1. amorphous In0.33Sn0.28Al0.24Mg0.15O1.56: r2SCAN+rVV10 (remark: a learned potential made the glass) mass per unit volume 5.639 g/cm^3, modulus of elasticity in tension 119.149 GPa, mean cation coordination number 5.366, mean bond length 2.044 Å, energy of formation from the elements -2.244 eV/atom
2. MgGeAs2 (Pna21): DFT-r2SCAN crystal density 4.14 g/cm^3, energy relative to competing phases 12 meV atom⁻¹, cohesive energy per atom 3.19 eV/atom
3. amorphous Al47Hf36W17 oxide: r2SCAN+rVV10 (remark: a learned potential made the glass) volumetric mass density 6.36 g/cm^3
4. amorphous S0.33Se0.31Ge0.19As0.17: r2SCAN+rVV10 (remark: a learned potential made the glass) mass per unit volume 3.557 g/cm^3, modulus of elasticity in tension 14.954 GPa, average coordination number 2.550, mean bond length 2.322 Å, energy of formation from the elements -0.174 eV/atom
5. CaHf2N3 (No. 62): DFT-r2SCAN crystal density 9.91 g/cm^3, energy relative to competing phases 85 meV atom⁻¹, cohesive energy per atom 6.64 eV/atom, DOS(EF) 0.16 per eV per atom
6. amorphous Sn0.38Ga0.26In0.2Zn0.16O1.61: r2SCAN+rVV10 (remark: a learned potential made the glass) volumetric mass density 6.30 g/cm^3
7. amorphous Ta91Y9 oxide: r2SCAN+rVV10 (remark: a learned potential made the glass) mass per unit volume 7.241 g/cm^3, modulus of elasticity in tension 88.681 GPa, mean cation coordination number 5.744, mean bond length 1.998 Å, energy of formation from the elements -3.092 eV/atom
8. Sr2Mg3Se5 (R-3m): r2SCAN+rVV10 crystal density 4.43 g/cm^3, energy relative to competing phases 58 meV atom⁻¹, cohesive energy per atom 4.07 eV/atom